r2SCAN meta-GGA gives TiZr2Mg3N6 (C2/m) an electron band mass of 0.47 m₀.
r²SCAN with HSE06 band edges gives TiFeRuSi (F-43m) a p-type pinning level above the valence band edge of -0.52 eV and an n-type doping limit (E_CBM − E_F) of 0.75 eV.
r²SCAN+rVV10 gives InGeSiP (Cc) a total (electronic + ionic) dielectric constant of 15.3.
Measurements on SrO (Fm-3m) find an electronic permittivity of 3.31 (square of refractive index). Measurements on SrO (rock-salt, Fm-3m) find a refractive index of 1.87 (at 589 nm). r²SCAN shifted to the HSE06 gap gives SrO (P63/mmc) a RI (long-wavelength limit) of 1.87, a high-frequency relative permittivity of 3.49, a n(589 nm) of 1.90, a long-wavelength refractive-index anisotropy of 0.002, a birefringence Δn at 589 nm of 0.007 and a ν_d of 33.